Compound & Symmetry & expt. & Functional & ΔE_hull [meV/atom] & Cohesive energy (E_coh) [eV/atom] & ρ_calc [g cm⁻³] \\
\hline
Y4Si3S12 & P21/c & Y4Si3S12 (trigonal, R3c): density = 3.5 g/cm³ (X-ray density) & r2SCAN meta-GGA & 0.0 & 5.10 & 3.12 \\